DFT results

- F-43m BN(100) on I-42m Zr3GeO8(001): r2SCAN+rVV10 interfacial work of separation 4.70 J m⁻², minimum atom–atom distance between film and substrate 1.55 Å, interface dipole potential 3.58 eV
- α-Co₂Si(100)/NaCl-type GdSb(100) interface: r2SCAN+rVV10 interfacial work of separation 2.78 J m⁻², minimum atom–atom distance between film and substrate 2.47 Å, contact potential difference Φ(film) − Φ(substrate) -0.02 eV
- cubic GeTe(111)/cubic Mg₂Sn(111) interface: r2SCAN+rVV10 interfacial work of separation 0.87 J m⁻², minimum atom–atom distance between film and substrate 2.62 Å, interface dipole potential 1.32 eV
- cubic Ar(111)/rhombohedral CaPtF₆(011̄2) interface, coincidence cell 3: r2SCAN+rVV10 interfacial work of separation 0.0918 J m⁻², minimum atom–atom distance between film and substrate 3.15 Å, interface dipole potential -0.0247 eV